First-principles data

We ran r²SCAN+rVV10 on the Ti(0001) [P6₃/mmc]/Ca₃BiN(100) [Pm-3m] interface, lattice match 2 and found that its minimum interfacial distance is 1.89 Å and its interfacial dipole energy is 2.87 eV. We ran r²SCAN+rVV10 on the WSe₂(0001) [P6₃/mmc]/LaGaO₃(110) [Pnma] interface and found that its minimum interfacial distance is 3.12 Å and its interfacial dipole energy is 0.08 eV. We ran r²SCAN+rVV10 on the Cu₃NbS₄(110) [P-43m]/AlP(110) [F-43m] interface and found that its minimum interfacial distance is 2.20 Å. We ran r²SCAN+rVV10 on P6/mmm NbAu2(10-10) on Pm-3m LaAlO3(110) and found that its minimum interfacial distance is 1.99 Å and its interfacial dipole energy is 1.06 eV. When the W(100) [Pm-3n]/RbI(100) [Fm-3m] interface is calculated with r²SCAN+rVV10, the minimum interfacial distance is 2.87 Å and the interfacial dipole energy is 1.56 eV. When the Co₂Al₉(001) [P2₁/c]/Ba₃P₄(110) [Fdd2] interface is calculated with r²SCAN+rVV10, the minimum interfacial distance is 2.18 Å. When the Lu(10-10) [P6₃/mmc]/SrTiO₃(100) [Pm-3m] interface is calculated with r²SCAN+rVV10, the minimum interfacial distance is 2.22 Å and the interfacial dipole energy is -0.225 eV. We ran r²SCAN+rVV10 on Pm-3m ZrRh3(110) on F-43m BeTe(110) and found that its minimum interfacial distance is 2.13 Å and its interfacial dipole energy is 0.00 eV. When the TaIr₃(100) [Pm-3m]/AlSb(100) [F-43m] interface is calculated with r²SCAN+rVV10, the minimum interfacial distance is 2.44 Å and the interfacial dipole energy is 0.551 eV. When the NbP(001) [I4₁md]/IrGe(101) [Pnma] interface, lattice match 3 is calculated with r²SCAN+rVV10, the minimum interfacial distance is 2.53 Å. We ran r²SCAN+rVV10 on the Gd₂BiO₂(001) [I4/mmm]/Bi₂Al₄O₉(001) [Pbam] interface and found that its minimum interfacial distance is 2.26 Å and its interfacial dipole energy is 1.08 eV. We ran r²SCAN+rVV10 on the Cu(100) [Fm-3m]/Bi₂OS₂(001) [P4/nmm] interface and found that its minimum interfacial distance is 2.46 Å and its interfacial dipole energy is 0.375 eV. We ran r²SCAN+rVV10 on the Cu(100) [Fm-3m]/TaAs(001) [I4₁md] interface and found that its minimum interfacial distance is 2.41 Å. We ran r²SCAN+rVV10 on P4/nmm LaCuOS(001) on Fd-3m C(100) and found that its minimum interfacial distance is 1.89 Å. We ran r²SCAN+rVV10 on the Mo(110) [Im-3m]/RuAl₂(001) [Fddd] interface and found that its minimum interfacial distance is 2.50 Å and its interfacial dipole energy is 0.21 eV. When the ZrSi(010) [Cmcm]/SrTiO₃(100) [Pm-3m] interface is calculated with r²SCAN+rVV10, the minimum interfacial distance is 1.86 Å and the interfacial dipole energy is 0.41 eV. We ran r²SCAN+rVV10 on Pm-3m LaPd3(100) on I41md NbP(001) and found that its minimum interfacial distance is 2.53 Å. We ran r²SCAN+rVV10 on the Pt(111) [Fm-3m]/InSe(0001) [P6₃/mmc] interface and found that its minimum interfacial distance is 2.55 Å and its interfacial dipole energy is 1.04 eV. When the Hf₂S(0001) [P6₃/mmc]/ZnSiO₃(010) [C2/c] interface is calculated with r²SCAN+rVV10, the minimum interfacial distance is 2.10 Å and the interfacial dipole energy is 0.63 eV. We ran r²SCAN+rVV10 on the IrGe(001) [Pnma]/InGa₃N₄(010) [Cm] [wurtzite (11-20)] interface and found that its minimum interfacial distance is 1.91 Å and its interfacial dipole energy is 0.14 eV. We ran r²SCAN+rVV10 on the ZrTe(11-20) [P-6m2]/CeO₂(111) [Fm-3m] interface and found that its minimum interfacial distance is 2.06 Å and its interfacial dipole energy is -0.78 eV. We ran r²SCAN+rVV10 on Fm-3m Pt(110) on C2/m ZnV2O6(001) and found that its minimum interfacial distance is 2.02 Å and its interfacial dipole energy is 0.30 eV. We ran r²SCAN+rVV10 on the TiGa₃(112) [I4/mmm]/BiVO₄(010) [Pbcn] interface and found that its minimum interfacial distance is 1.95 Å and its interfacial dipole energy is -0.72 eV. We ran r²SCAN+rVV10 on the NbSe₂(0001) [P6₃/mmc]/TiO₂(100) [P4₂/mnm] interface and found that its minimum interfacial distance is 3.09 Å and its interfacial dipole energy is -0.0712 eV.